Computed values

Compound	Symmetry	System	Method	Remark	Result
SrMg2Cu2Sn2	R-3m	-	r2SCAN	-	unscreened free-carrier plasma energy ħω_p 4.02 eV; lowest bare plasma energy over all polarisations 3.08 eV; first (lowest) plasmon energy 12.28 eV; percentage of solar radiation absorbed by an opaque slab 53 %; visible light transmission (VLT) through a 10 nm film 24 %; bandwidth of hyperbolic dispersion 0.04 eV
K3CdB5O10	P21/c	-	r2SCAN	-	E_form -2.4 eV/atom
ordered Cd0.4Hg0.6Te	R3m	biaxially strained by -3% in the (0001) plane, cell otherwise fixed	r2SCAN	-	strain energy 20.00 meV/atom; average in-plane stress (tensile positive) -3.217 GPa
Tl3La(BO3)4	R32	-	r2SCAN	-	occupation n_4f per La atom 0.2; centroid of the occupied La 4f PDOS (E_VBM = 0) -2.37 eV; occupation n_2p per B atom 1.0; centroid of the occupied B 2p PDOS (E_VBM = 0) -4.41 eV; occupation n_2p per O atom 4.9; centroid of the occupied O 2p PDOS (E_VBM = 0) -2.90 eV
BaMgIn6	P4/mmm	-	r2SCAN	-	density of states at the Fermi energy 0.30 per eV per atom
PdSn4	P4/nbm	(100) surface, 12.9 Å film	LDA	-	density of states N(E) averaged over approximately EF ± 0.2 eV 0.532 states/eV per atom
KCa2Si3O8(OH)	P-1	-	r2SCAN	-	E_form -2.9 eV/atom
amorphous Hf55Zr26Ti19 oxide	-	-	r²SCAN+rVV10	a learned potential made the glass	optical dielectric constant 4.69; zero-frequency dielectric constant 22.2
Ca5Ag	C2/m	-	PBEsol	-	E_form -0.1 eV/atom
La2ScSnO	P4/mmm	-	r2SCAN	-	density of states at the Fermi energy 0.50 per eV per atom
Ccce AuSn4(110) on I-42m Zr3GeO8(101)	-	-	r²SCAN+rVV10	-	shortest film–substrate distance 2.23 Å; interfacial dipole energy 0.92 eV
CdPbSeTe	P3m1	-	PET-OMat-S (machine-learned potential)	-	atomic volume 38 Å³ per atom